Al3 Cs1 Li1 Sb1 Te4 [Pmm2, no. 25] by optB86b-vdW → cell volume V (10 atoms) 323.2 Å³
Al2 O7 Sb2 Sr1 [R-3, no. 148] by r2SCAN+rVV10 → cell volume V (hexagonal axes, Z = 3) 569.5 Å³
Ag1 Cu1 Hf2 [P4mm, no. 99] by LAK → cell volume V 75.88 Å³, number of formula units Z 1
Ba1 Ir1 O6 Si1 [P312, no. 149] by PBEsol (remark: doubtful) → cell volume V (Z = 1) 123.2 Å³, volume per atom 13.69 Å³
Al3 As1 P2 [C2/c, no. 15] by PBEsol → cell volume V 400.5 Å³, number of atoms in the cell 24
Sc3Ti5C8 [R-3m] by PET-OMat-S (machine-learned potential) → cell volume V (hexagonal axes) 531.0 Å³, number of formula units Z 3, volume per atom 11.06 Å³
Cl2 Cs2 I2 Sn1 [Fmm2, no. 42] by r2SCAN+rVV10 → cell volume V 1164 Å³, number of formula units Z 4, volume per atom 41.58 Å³
BaSrAu10 [P6/mmm] by PET-OMAD-S (machine-learned potential) → cell volume V 252.1 Å³, number of atoms in the cell 12
Mn2 Mo1 O7 Sn1 [Cm, no. 8] by MACE-MPA-0 (machine-learned potential) (remark: doubtful: it relaxed to a cell whose proportions differ from the given one's by over 8%) → cell volume V 328.3 Å³, number of atoms in the cell 22
Nb2 O9 Sr3 Ti1 [P-3m1, no. 164] by r2SCAN → cell volume V (15 atoms) 191.3 Å³
Ce1 Co1 Cs1 Se3 [Cmcm, no. 63] by r2SCAN+rVV10 → cell volume V 730.3 Å³, number of formula units Z 4, volume per atom 30.43 Å³
IrSe2 (iridium diselenide) [P4_2/mnm, no. 136] by PBE → cell volume V (Z = 2) 127.7 Å³